Computed values

Cs2SeSO5 (space group P1, No. 1); hybrid DFT (HSE06) (remark: doubtful: it includes the strain energy of another functional's geometry); Cs2Se2O5–Cs2S2O5 mixing energy (P1 endmembers as reference): 1.901 meV/atom